Computed values

tetragonal ErAu₂ [I4/mmm]
functional: MS2
ΔE_f: -0.9 eV per atom

rhombohedral InGeTe₂ [R3̄m], uniaxial [11̄00] strain of -1%
functional: LDA
min. optical phonon freq. at Γ (imag. as negative): 61.47 cm-1